DFT results

PET-OMat-S (machine-learned potential) gives Au2In2SnSb [R3m] a unit cell volume (hexagonal axes, Z = 3) of 465.3 Å³. HSEsol predicts that TaFePtPd [I-4m2] has a unit cell volume of 116.5 Å³ and a number of formula units Z of 2. DFT-r2SCAN gives tetragonal ZrCdMg2 [#123] a unit cell volume of 85.28 Å³ and a number of atoms in the cell of 4. r²SCAN+rVV10 gives monoclinic silver chromium thiophosphate [#13] (remark: not the ground state) a unit cell volume (20 atoms) of 406.0 Å³ and a volume per atom of 20.30 Å³. RPBE predicts that rhombohedral gallium(III) phosphide [#166] has a unit cell volume (hexagonal axes, Z = 6) of 263.9 Å³. DFT-PBE gives monoclinic Y5Fe10Ir3 [#12] a unit cell volume (36 atoms) of 583.2 Å³. DFT-PBE predicts that monoclinic Cd4HfSnO8 [#10] has a unit cell volume of 187.1 Å³, a number of atoms in the cell of 14 and a volume per atom of 13.36 Å³. DFT-r2SCAN predicts that cubic W7Mo24Ge [#225] has a unit cell volume (Z = 4) of 2003 Å³ and a volume per atom of 15.65 Å³. DFT-r2SCAN gives monoclinic Li5Si2BO8 [#7] a unit cell volume (Z = 2) of 285.8 Å³ and a volume per atom of 8.930 Å³. DFT-r2SCAN predicts that SrEuAmNbO6 [P-1] has a unit cell volume (Z = 2) of 290.2 Å³ and a volume per atom of 14.51 Å³. DFT-HSE06 gives monoclinic FrRbAg2Te2 [#12] a unit cell volume of 447.9 Å³, a number of formula units Z of 2 and a volume per atom of 37.32 Å³. DFT-r2SCAN gives rhombohedral MgPb4SSe4 [#160] a unit cell volume (hexagonal axes) of 1047 Å³, a number of atoms in the cell of 30 and a volume per atom of 34.90 Å³. DFT-r2SCAN predicts that Cu2ZnSnSTe3 [Cm] has a unit cell volume (Z = 2) of 419.6 Å³. DFT-PBE predicts that Li16Sb2N8O [R-3] has a unit cell volume (hexagonal axes, Z = 3) of 800.7 Å³. DFT-r2SCAN gives tetragonal Pt6GaSi [#121] a unit cell volume (Z = 2) of 237.9 Å³. DFT-r2SCAN gives tetragonal Cr3B2 [#127] a unit cell volume of 88.90 Å³ and a number of formula units Z of 2.